Zr5ZnSb2 [#140]; DFT (r2SCAN); product of resistivity and electron mean free path along the least favourable axis: 36.5 ×10⁻¹⁶ Ω m²